{"compound": "CoPd12Zn3", "space_group": "P4/mmm", "method": "r2SCAN", "Js [T]": 0.17, "spin polarisation at the Fermi level [%]": -22}
{"compound": "Ag2Al2STe3", "space_group": "P1", "method": "r2SCAN", "atomic volume [Å^3/atom]": 28.0}
{"compound": "Cu4CdP10", "space_group": "R3m", "method": "r2SCAN", "atomic volume [Å^3/atom]": 18.6}
{"compound": "Mn2GeO4", "space_group": "I-42d", "method": "r2SCAN", "max. atomic moment [μ_B]": 3.99, "Js [T]": 0.00, "min(E_non-FM) − EFM [meV per magnetic atom]": -79}